formula; symmetry; functional; result
Fe2 Sn1 V1; Fm-3m; r²SCANh; "spin moment of Fe 2.60 μB; spin moment of V 0.00 μB"
inverse Heusler Fe2CoSi; F-43m; optB88-vdW; "spin moment of Fe 2.63 μB; spin moment of Co 1.04 μB"